r²SCAN run on yttrium indium sulfide (YInS2) (No. 166) finished: unit cell volume (hexagonal axes, Z = 3) = 309.1 Å³
PBE+D3(BJ) run on niobium platinum telluride (NbPtTe4) (No. 10) finished: conventional cell volume (6 atoms) = 154.1 Å³